Simulation summary

Formula & Symmetry & System & Functional & Outer atoms move out from slab middle (O) [Å] \\
\hline
AlVO4 & C2/m & (100) surface, ending in O over V & DFT (r2SCAN) & -0.14 \\